DFT results

We ran r²SCAN on Y₂IrAl (P2₁/m) and found that its second-order elastic constant C11 is 115 GPa, its second-order elastic constant C12 is 59.6 GPa, its second-order elastic constant C13 is 50.9 GPa, its second-order elastic constant C22 is 122 GPa, its second-order elastic constant C23 is 76.9 GPa and its second-order elastic constant C33 is 98.5 GPa.
When AgMnZrS4 (Imma) is calculated with r²SCAN, the second-order elastic constant C44 is 27.0 GPa, the second-order elastic constant C55 is 27.5 GPa and the second-order elastic constant C66 is 11.9 GPa.
We ran r²SCAN on HfTiIr₄Zn₂ (P4/mmm) and found that its second-order elastic constant C11 is 400 GPa, its second-order elastic constant C12 is 126 GPa, its second-order elastic constant C13 is 191 GPa, its second-order elastic constant C33 is 337 GPa, its second-order elastic constant C44 is 138 GPa and its second-order elastic constant C66 is 80.0 GPa.
We ran r²SCAN on Ba₂ZnIn₃ (Cm) and found that its second-order elastic constant C46 is 4.8 GPa.
We ran r²SCAN+rVV10 on C₁₀H₁₄CuN₄O₁₂ (P1̄) and found that its second-order elastic constant C24 is 3.3 GPa, its second-order elastic constant C25 is 3.4 GPa, its second-order elastic constant C26 is 9.5 GPa, its second-order elastic constant C34 is -4.0 GPa, its second-order elastic constant C35 is 15.1 GPa and its second-order elastic constant C36 is 8.6 GPa.
When HgCd3Te4 (I-42m) is calculated with r²SCAN+rVV10, the second-order elastic constant C11 is 53.2 GPa, the second-order elastic constant C12 is 37.6 GPa, the second-order elastic constant C13 is 37.6 GPa, the second-order elastic constant C33 is 53.3 GPa, the second-order elastic constant C44 is 19.5 GPa and the second-order elastic constant C66 is 19.5 GPa.
We ran r²SCAN on PdF4 (Fdd2) and found that its second-order elastic constant C11 is 74.6 GPa, its second-order elastic constant C12 is 51.1 GPa, its second-order elastic constant C13 is 22.1 GPa, its second-order elastic constant C22 is 96.0 GPa, its second-order elastic constant C23 is 32.4 GPa and its second-order elastic constant C33 is 35.4 GPa.
When CsMo₆Se₇ (R3̄) is calculated with r²SCAN, the second-order elastic constant C11 is 36.8 GPa, the second-order elastic constant C12 is 25.4 GPa, the second-order elastic constant C13 is 25.7 GPa, the second-order elastic constant C33 is 109 GPa and the second-order elastic constant C44 is 20.1 GPa.
When La6Mg2CoIr (I4/m) is calculated with r²SCAN, the second-order elastic constant C11 is 64.2 GPa, the second-order elastic constant C12 is 28.1 GPa, the second-order elastic constant C13 is 30.1 GPa, the second-order elastic constant C33 is 66.4 GPa, the second-order elastic constant C44 is 6.0 GPa and the second-order elastic constant C16 is 1.3 GPa.
When Mg₃MnO₂(BO₃)₂ (C2/m) is calculated with r²SCAN+U, the second-order elastic constant C46 is -9.5 GPa.
We ran r²SCAN on Rh4ZnIn3 (P4/mmm) and found that its second-order elastic constant C11 is 258 GPa, its second-order elastic constant C12 is 136 GPa, its second-order elastic constant C13 is 137 GPa, its second-order elastic constant C33 is 265 GPa, its second-order elastic constant C44 is 90.3 GPa and its second-order elastic constant C66 is 94.2 GPa.
We ran r²SCAN+rVV10 on Sr₂Y₂Bi₂P (I4/mmm) and found that its second-order elastic constant C11 is 116 GPa, its second-order elastic constant C12 is 13.6 GPa, its second-order elastic constant C13 is 13.4 GPa, its second-order elastic constant C33 is 97.0 GPa, its second-order elastic constant C44 is 14.8 GPa and its second-order elastic constant C66 is 21.8 GPa.
We ran r²SCAN+U on MgV(CO₃)₂ (R3̄) and found that its second-order elastic constant C11 is 267 GPa, its second-order elastic constant C12 is 83.9 GPa, its second-order elastic constant C13 is 72.9 GPa, its second-order elastic constant C33 is 146 GPa, its second-order elastic constant C44 is 64.6 GPa and its second-order elastic constant C14 is 27.0 GPa.
We ran r²SCAN on Sr₃LaPt₈ (R3m) and found that its second-order elastic constant C11 is 213 GPa, its second-order elastic constant C12 is 99.9 GPa, its second-order elastic constant C13 is 93.2 GPa, its second-order elastic constant C33 is 222 GPa, its second-order elastic constant C44 is 49.3 GPa and its second-order elastic constant C14 is -9.8 GPa.
When Sc₂FeC₂ (C2/m) is calculated with r²SCAN, the second-order elastic constant C11 is 244 GPa, the second-order elastic constant C12 is 59.1 GPa, the second-order elastic constant C13 is 55.9 GPa, the second-order elastic constant C22 is 306 GPa, the second-order elastic constant C23 is 54.8 GPa and the second-order elastic constant C33 is 223 GPa.
We ran r²SCAN+U on Mn₅Nb(PO₄)₆ (P1) and found that its second-order elastic constant C11 is 192 GPa, its second-order elastic constant C12 is 103 GPa, its second-order elastic constant C13 is 86.5 GPa, its second-order elastic constant C22 is 184 GPa, its second-order elastic constant C23 is 80.0 GPa and its second-order elastic constant C33 is 166 GPa.